Calculated properties

1. HgIrCu<sub>2</sub> in P4/mmm: r²SCAN E<sub>form</sub> 0.22 eV per atom
2. TiMgN<sub>2</sub> in P2/c: HSE06 E<sub>form</sub> -1.45 eV per atom
3. TlMoOF<sub>2</sub> in Imma, Imma site ordering: RPA@r2SCAN (remark: doubtful: it includes the strain energy of another functional's geometry) E<sub>form</sub> -1.70 eV per atom
4. GaNiTlO<sub>4</sub> in Imma: r2SCAN+U E<sub>form</sub> -1.36 eV per atom
5. AlGa<sub>2</sub>Zr in I-4m2: r²SCAN E<sub>form</sub> -0.53 eV per atom
6. Fr3OI in P63/mmc: r2SCAN+D3(BJ)-ATM (remark: doubtful: it includes the strain energy of another functional's geometry) E<sub>form</sub> -1.49 eV per atom
7. AuY<sub>4</sub>TeS<sub>2</sub> in P2/m: r²SCAN E<sub>form</sub> -1.71 eV per atom
8. Hg2Zn4S2Te3Se in Cm: PET-OMat-S+D3(BJ) (machine-learned potential) E<sub>form</sub> -0.38 eV per atom